First-principles data

Within PET-MAD-S 1.6 (machine-learned potential), Hf2Pd6TiZr3 (Cmmm) is found to have a unit cell volume (24 atoms) of 436.5 Å³.

B3N4Sc (Imm2) was studied in PBE+D3(BJ), where its unit cell volume equals 165.9 Å³, its number of formula units Z equals 2 and its volume per atom equals 10.37 Å³.

Within r²SCAN+U, La2NiMnO6 (C2/m) is found to have a unit cell volume (Z = 2) of 232.8 Å³.

Within PBEsol+D3(BJ), BrCl3CsLi2Rb (Cm) is found to have a unit cell volume of 428.7 Å³ and a number of formula units Z of 2.

BaPbMnZn2As2O2 (I4mm) was studied in SevenNet-0 (machine-learned potential), where its unit cell volume (Z = 2) equals 350.6 Å³.

Within PBE, Au2Sc (I4/mmm) is found to have a unit cell volume of 112.2 Å³, a number of formula units Z of 2 and a volume per atom of 18.71 Å³.

beta-Si3N4 (P63/m) was studied in PBE, where its unit cell volume (Z = 2) equals 150.2 Å³ and its volume per atom equals 10.73 Å³.

ordered In0.75Ga0.25P0.75Sb0.25 (Amm2) was studied in r2SCAN, where its unit cell volume (16 atoms) equals 423.4 Å³ and its volume per atom equals 26.46 Å³.

Within r2SCAN, CuInPdZr (F-43m) is found to have a unit cell volume (16 atoms) of 274.3 Å³.

Within r2SCAN, CGe3Pb2Sn2 (Pmm2) is found to have a unit cell volume (Z = 1) of 213.6 Å³.

GdLaO2 (R-3m) was studied in PBEsol, where its unit cell volume (hexagonal axes, 12 atoms) equals 183.7 Å³.

Within r2SCAN, BaCaHf2O6 (Pmm2) is found to have a unit cell volume of 140.5 Å³, a number of formula units Z of 1 and a volume per atom of 14.05 Å³.

CdTe3Zn2 (P3m1) was studied in Stillinger-Weber (force field), where its unit cell volume (Z = 1) equals 180.8 Å³.

AuOTi3 (Pm-3m) was studied in r2SCAN, where its unit cell volume equals 69.70 Å³ and its number of atoms in the cell equals 5.

Within SevenNet-0 (machine-learned potential), As2In4NP (R3m) is found to have a unit cell volume (hexagonal axes) of 601.9 Å³ and a number of atoms in the cell of 24.

Within r2SCAN, LaPPt (I41md) is found to have a unit cell volume of 254.6 Å³ and a number of formula units Z of 4.

Cl5KSn2 (I4/mcm) was studied in PBE, where its unit cell volume (Z = 4) equals 949.0 Å³.

Within r2SCAN, NbCo4Ga3 (R-3m) is found to have a unit cell volume (hexagonal axes) of 296.6 Å³ and a number of formula units Z of 3.

Within optB86b-vdW, Ag3Sn (P-3m1) is found to have a unit cell volume (Z = 1) of 77.51 Å³.

Within r2SCAN, CuNi8 (I4/mmm) is found to have a unit cell volume of 191.2 Å³ and a number of formula units Z of 2.

RbCaCdCl5 (C2/c) was studied in r²SCAN+rVV10, where its unit cell volume equals 981.8 Å³ and its number of atoms in the cell equals 32.

MoRh2Ru4Ta (P4/mmm) was studied in PET-OMat-S (machine-learned potential), where its unit cell volume (Z = 1) equals 116.1 Å³.

Within PBEsol, Al7Hg2Y3 (R-3m) is found to have a unit cell volume (hexagonal axes) of 713.0 Å³ and a number of atoms in the cell of 36.

Within BEEF-vdW, Lu2ZnIn (I4/mmm) is found to have a unit cell volume (Z = 2) of 189.3 Å³ and a volume per atom of 23.67 Å³.

Cu3O2Tl (R-3m) was studied in PBE, where its unit cell volume (hexagonal axes) equals 316.2 Å³, its number of atoms in the cell equals 18 and its volume per atom equals 17.57 Å³.

Within LDA, Zn5S4Se (R3m) is found to have a unit cell volume (hexagonal axes) of 587.4 Å³ and a number of atoms in the cell of 30.

Within r²SCAN+rVV10, C16H14CuO6 (P21/c) is found to have a unit cell volume (74 atoms) of 672.7 Å³.

Within vdW-DF-cx, AlNi2Zr (Fm-3m) is found to have a unit cell volume (Z = 4) of 223.8 Å³ and a volume per atom of 13.99 Å³.

Within SevenNet-0+D3(BJ) (machine-learned potential), BaHf2O6Sr (P4/mmm) is found to have a unit cell volume of 142.9 Å³ and a number of formula units Z of 1.

F6InMoPb (P-31c) was studied in r²SCAN+U, where its unit cell volume equals 331.9 Å³ and its number of formula units Z equals 2.

CsO5Sc3 (Pmmm) was studied in r2SCAN, where its unit cell volume equals 132.8 Å³ and its number of formula units Z equals 1.

Within r2SCAN, Cs2Hg3I8 (Cm) is found to have a unit cell volume (26 atoms) of 1254 Å³.